Computed values

Br8CeRbSn2 (No. 2); r²SCAN+U; local magnetic moment on Ce 1.01 μ_B